DFT results

LiNiRuSi (space group F-43m) by r2SCAN -> computed band gap 0.0 eV